First-principles data

## Pt–AlGaN2(10-10) interface
r2SCAN results
interface energy per unit area: 0.82 J/m²

## CuInBi (P63mc), on the lattice of AuInBi
r2SCAN+rVV10 results
electronic density of states near the Fermi level (within about 0.2 eV): 0.488 states/eV per atom

## LaAs2P (Pm, monoclinic)
r2SCAN results
interband contribution to ε2 at 3 eV: 14
interband contribution to ε2 at 5 eV: 11

## Ba2AgInO4 (P4/mmm, tetragonal)
r2SCAN results
modulus of rigidity (G): 27 GPa
Young's modulus E: 75 GPa

## MgGaAlTe4 (I-4, tetragonal)
r2SCAN+rVV10 results
avg. Bader vol. (Mg): 7.7 Å³
avg. Bader vol. (Ga): 18.0 Å³
avg. Bader vol. (Al): 8.6 Å³
avg. Bader vol. (Te): 47.4 Å³

## KTlSn2Br6 (R3, rhombohedral)
r2SCAN+rVV10 results
formation energy: -1.1 eV atom⁻¹

## Zr2CoRh (Pmc21, orthorhombic)
r2SCAN results
avg. Bader vol. (Zr): 14.3 Å³
avg. Bader vol. (Co): 18.3 Å³
avg. Bader vol. (Rh): 22.1 Å³

## Hf2GePtS8 (C2/m, monoclinic)
r2SCAN results
formation energy: -1.0 eV atom⁻¹

## Er3AlC(110) slab (Pm-3m, cubic)
r2SCAN results
surface energy per unit area: 1.5 J/m²

## Cs2LiAsS4 (Fddd, orthorhombic)
r2SCAN+rVV10 results
formation energy: -1.1 eV atom⁻¹

## Ti3Ag4 (I4/mmm, tetragonal), neutral Ag-site vacancy (V_{Ag}) (next to 9 Ag and 5 Ti), 35-atom cell
PBEsol+DMFT results
largest long-lived d-shell local moment in the paramagnetic state: 0.680 μ_B
largest instantaneous d-shell magnetic moment: 1.797 μ_B

## VO(AsO4) (Pnma, orthorhombic), holes in the valence band
HSE06+SOC results
highest power factor normalised by the relaxation time at 300 K: 13 ×10¹⁰ W/(m K² s)
highest power factor normalised by the relaxation time at 600 K: 23 ×10¹⁰ W/(m K² s)
highest power factor normalised by the relaxation time at 900 K: 28 ×10¹⁰ W/(m K² s)

## RhPdCu (P4/nmm, tetragonal)
r2SCAN results
Rh 4d PDOS at EF (states/eV/Rh atom): 1.70
Pd 4d PDOS at EF (states/eV/Pd atom): 0.83
Cu 3d PDOS at EF (states/eV/Cu atom): 0.40

## In0.25Al0.75As/AlP on GaAs(001)
HSE06+SOC results
CBO (AlP relative to In0.25Al0.75As): -0.498 eV
VBO (In0.25Al0.75As relative to AlP): 0.593 eV
calculated band gap of In0.25Al0.75As: 1.791 eV
calculated band gap of AlP: 1.886 eV

## WB2–CdTe(110) interface
r2SCAN results
interface energy per unit area: 1.92 J/m²

## Zr8NiPtAl2 (P422, tetragonal)
HSE06 results
formation energy: -0.4 eV atom⁻¹

## SbO(AsO4) (P212121)
r2SCAN results
electron Fröhlich coupling constant: 1.79
Eb (electron polaron): 121 meV
electron polaron effective mass: 0.60 m_e
dimensionless Fröhlich hole–phonon coupling constant: 8.87
effective LO phonon energy ħω_LO: 66 meV

## Ba2SrSc (F-43m, cubic)
HSE06 results
volume: 48 Å³/atom

## CoAu2Zn8 (Immm, orthorhombic)
r2SCAN results
electron occupation of the 3d subshell per cobalt atom: 8.1
cobalt 3d band centre (filled states only, Fermi level at zero): -2.16 eV
electron occupation of the 5d subshell per gold atom: 9.8
gold 5d band centre (filled states only, Fermi level at zero): -5.57 eV
electron occupation of the 3d subshell per zinc atom: 10
zinc 3d band centre (filled states only, Fermi level at zero): -7.83 eV

## La6IrPt5 (C2/m)
r2SCAN results
T_lum (film thickness 10 nm): 37 %
spectral width of the hyperbolic regime: 0.00 eV
avg. Im ε_inter for λ from 800 to 2500 nm: 6.3

## manganocolumbite (MnNb2O6)
r2SCAN+U results
formation energy: -2.9 eV atom⁻¹

## CeMgS3 (P21/m, monoclinic)
HSE06 results
calculated Eg: 0.8 eV

## zinc-blende GaAs, substitutional B on the Ga site neighboring substitutional N on the As site (B_{Ga}–N_{As})
HSE06 results
remark: B_Ga–N_As(-2) has rearranged away from the named sites
magnetic moment (q = -2): 0 μ_B

## La8CoRh2Ir (P2/m, monoclinic)
r2SCAN results
minimum lanthanum–cobalt bond distance d_min: 2.72 Å
minimum lanthanum–rhodium bond distance d_min: 2.84 Å
minimum lanthanum–iridium bond distance d_min: 2.85 Å